Simulation summary

crystal & space group & method & result \\
\hline
L10 silver antimony ditelluride & - & r2SCAN+rVV10 & imaginary part of the interband dielectric function at 0.5 eV 169; imaginary part of the interband dielectric function at 0.75 eV 101; imaginary part of the interband dielectric function at 1 eV 66; imaginary part of the interband dielectric function at 1.25 eV 50; imaginary part of the interband dielectric function at 1.5 eV 25; imaginary part of the interband dielectric function at 2 eV 8.7 \\
Sr2Ir2Ga & C2/c, monoclinic & r²SCAN & imaginary part of the interband dielectric function at 0.5 eV 27; imaginary part of the interband dielectric function at 0.75 eV 24; imaginary part of the interband dielectric function at 1 eV 21; imaginary part of the interband dielectric function at 1.25 eV 17; imaginary part of the interband dielectric function at 1.5 eV 17; imaginary part of the interband dielectric function at 2 eV 15 \\
InBi5 & Cmmm & r2SCAN+rVV10 & imaginary part of the interband dielectric function at 3 eV 13; imaginary part of the interband dielectric function at 5 eV 2.9 \\
Y3Mg3Rh2Ga & P-62m & r²SCAN & imaginary part of the interband dielectric function at 0.5 eV 78; imaginary part of the interband dielectric function at 0.75 eV 45; imaginary part of the interband dielectric function at 1 eV 30; imaginary part of the interband dielectric function at 1.25 eV 24; imaginary part of the interband dielectric function at 1.5 eV 30; imaginary part of the interband dielectric function at 2 eV 21 \\
Au8In2Sn & Immm, orthorhombic & r²SCAN & imaginary part of the interband dielectric function at 0.5 eV 140; imaginary part of the interband dielectric function at 0.75 eV 90; imaginary part of the interband dielectric function at 1 eV 59; imaginary part of the interband dielectric function at 1.25 eV 36; imaginary part of the interband dielectric function at 1.5 eV 23; imaginary part of the interband dielectric function at 2 eV 16 \\
Ba2Pt6GaSi & R-3m, rhombohedral & r²SCAN & imaginary part of the interband dielectric function at 0.5 eV 51; imaginary part of the interband dielectric function at 0.75 eV 35; imaginary part of the interband dielectric function at 1 eV 25; imaginary part of the interband dielectric function at 1.25 eV 17; imaginary part of the interband dielectric function at 1.5 eV 20; imaginary part of the interband dielectric function at 2 eV 18 \\
Ca2Cu3Ge & P6_3/mmc, hexagonal & r²SCAN & imaginary part of the interband dielectric function at 3 eV 11; imaginary part of the interband dielectric function at 5 eV 5.1 \\
HfZrNi4 & F-43m, cubic & r²SCAN & imaginary part of the interband dielectric function at 0.5 eV 67; imaginary part of the interband dielectric function at 0.75 eV 50; imaginary part of the interband dielectric function at 1 eV 48; imaginary part of the interband dielectric function at 1.25 eV 54; imaginary part of the interband dielectric function at 1.5 eV 61; imaginary part of the interband dielectric function at 2 eV 26 \\
Li2PdGa & F-43m, cubic & r²SCAN & imaginary part of the interband dielectric function at 3 eV 4.3; imaginary part of the interband dielectric function at 5 eV 6.2 \\
Pd3IrSe8 & R-3m & r2SCAN+rVV10 & imaginary part of the interband dielectric function at 0.5 eV 42; imaginary part of the interband dielectric function at 0.75 eV 21; imaginary part of the interband dielectric function at 1 eV 22; imaginary part of the interband dielectric function at 1.25 eV 17; imaginary part of the interband dielectric function at 1.5 eV 20; imaginary part of the interband dielectric function at 2 eV 19 \\
Ba2PtAs3 & Fmmm & r2SCAN+rVV10 & imaginary part of the interband dielectric function at 0.5 eV 33; imaginary part of the interband dielectric function at 0.75 eV 12; imaginary part of the interband dielectric function at 1 eV 8.9; imaginary part of the interband dielectric function at 1.25 eV 10; imaginary part of the interband dielectric function at 1.5 eV 9.5; imaginary part of the interband dielectric function at 2 eV 14 \\
La2SeCl2 & R-3m, rhombohedral & r2SCAN+rVV10 & imaginary part of the interband dielectric function at 3 eV 3.3; imaginary part of the interband dielectric function at 5 eV 1.1 \\
Au6Zn8Sn & R-3, rhombohedral & r²SCAN & imaginary part of the interband dielectric function at 3 eV 12; imaginary part of the interband dielectric function at 5 eV 3.8 \\
BaCuGa2Si & Imm2, orthorhombic & r²SCAN & imaginary part of the interband dielectric function at 0.5 eV 43; imaginary part of the interband dielectric function at 0.75 eV 34; imaginary part of the interband dielectric function at 1 eV 19; imaginary part of the interband dielectric function at 1.25 eV 18; imaginary part of the interband dielectric function at 1.5 eV 19; imaginary part of the interband dielectric function at 2 eV 20 \\
Sc5Mo2C7 & Cmmm, orthorhombic & r²SCAN & imaginary part of the interband dielectric function at 0.5 eV 22; imaginary part of the interband dielectric function at 0.75 eV 17; imaginary part of the interband dielectric function at 1 eV 17; imaginary part of the interband dielectric function at 1.25 eV 19; imaginary part of the interband dielectric function at 1.5 eV 17; imaginary part of the interband dielectric function at 2 eV 14 \\
Pd7P2Te & I4/mmm, tetragonal & r²SCAN & imaginary part of the interband dielectric function at 0.5 eV 73; imaginary part of the interband dielectric function at 0.75 eV 52; imaginary part of the interband dielectric function at 1 eV 45; imaginary part of the interband dielectric function at 1.25 eV 23; imaginary part of the interband dielectric function at 1.5 eV 15; imaginary part of the interband dielectric function at 2 eV 12 \\
Ta2MoSi6 & C222, orthorhombic & r²SCAN & imaginary part of the interband dielectric function at 3 eV 22; imaginary part of the interband dielectric function at 5 eV 22 \\
Sc2Pd5Sn & Pbam, orthorhombic & r²SCAN & imaginary part of the interband dielectric function at 3 eV 16; imaginary part of the interband dielectric function at 5 eV 7.6 \\
Sc6VBi2 & P-62m & r²SCAN & imaginary part of the interband dielectric function at 0.5 eV 24; imaginary part of the interband dielectric function at 0.75 eV 22; imaginary part of the interband dielectric function at 1 eV 22; imaginary part of the interband dielectric function at 1.25 eV 23; imaginary part of the interband dielectric function at 1.5 eV 24; imaginary part of the interband dielectric function at 2 eV 17 \\
Mn2GaC & R3m, rhombohedral & r²SCAN & imaginary part of the interband dielectric function at 0.5 eV 40; imaginary part of the interband dielectric function at 0.75 eV 36; imaginary part of the interband dielectric function at 1 eV 31; imaginary part of the interband dielectric function at 1.25 eV 22; imaginary part of the interband dielectric function at 1.5 eV 22; imaginary part of the interband dielectric function at 2 eV 26 \\
Sc2ZrNi4Ge2Si2 & Immm, orthorhombic & r²SCAN & imaginary part of the interband dielectric function at 3 eV 14; imaginary part of the interband dielectric function at 5 eV 9.6 \\
CaTa2Al4 & I4/mmm & r²SCAN & imaginary part of the interband dielectric function at 0.5 eV 40; imaginary part of the interband dielectric function at 0.75 eV 39; imaginary part of the interband dielectric function at 1 eV 38; imaginary part of the interband dielectric function at 1.25 eV 27; imaginary part of the interband dielectric function at 1.5 eV 17; imaginary part of the interband dielectric function at 2 eV 16 \\
K2CuTe2 & C2/m, monoclinic & r2SCAN+rVV10 & imaginary part of the interband dielectric function at 3 eV 0.24; imaginary part of the interband dielectric function at 5 eV 5.2 \\
La2Pd4Al5 & Fmmm & r²SCAN & imaginary part of the interband dielectric function at 3 eV 10; imaginary part of the interband dielectric function at 5 eV 8.0 \\
LaY2Cu2 & P4/mbm & r²SCAN & imaginary part of the interband dielectric function at 0.5 eV 80; imaginary part of the interband dielectric function at 0.75 eV 56; imaginary part of the interband dielectric function at 1 eV 42; imaginary part of the interband dielectric function at 1.25 eV 31; imaginary part of the interband dielectric function at 1.5 eV 26; imaginary part of the interband dielectric function at 2 eV 13 \\
La6Ge3TeSe2 & C2/m, monoclinic & r2SCAN+rVV10 & imaginary part of the interband dielectric function at 3 eV 8.8; imaginary part of the interband dielectric function at 5 eV 8.6 \\
LuNbB4 & P6/mmm, hexagonal & r²SCAN & imaginary part of the interband dielectric function at 3 eV 14; imaginary part of the interband dielectric function at 5 eV 8.8 \\
Y3Pt4Al7 & C2/m, monoclinic & r²SCAN & imaginary part of the interband dielectric function at 0.5 eV 84; imaginary part of the interband dielectric function at 0.75 eV 55; imaginary part of the interband dielectric function at 1 eV 42; imaginary part of the interband dielectric function at 1.25 eV 34; imaginary part of the interband dielectric function at 1.5 eV 27; imaginary part of the interband dielectric function at 2 eV 18 \\
Pd3S2 & R32, rhombohedral & r²SCAN & imaginary part of the interband dielectric function at 0.5 eV 23; imaginary part of the interband dielectric function at 0.75 eV 44; imaginary part of the interband dielectric function at 1 eV 63; imaginary part of the interband dielectric function at 1.25 eV 36; imaginary part of the interband dielectric function at 1.5 eV 23; imaginary part of the interband dielectric function at 2 eV 16 \\
La3RuAu2 & Cmmm, orthorhombic & r²SCAN & imaginary part of the interband dielectric function at 3 eV 11; imaginary part of the interband dielectric function at 5 eV 8.6 \\
MnCoZn & P3m1 & r²SCAN & imaginary part of the interband dielectric function at 3 eV 11; imaginary part of the interband dielectric function at 5 eV 7.4 \\
Ca3Au3Ga8 & C2/m & r²SCAN & imaginary part of the interband dielectric function at 3 eV 14; imaginary part of the interband dielectric function at 5 eV 5.4 \\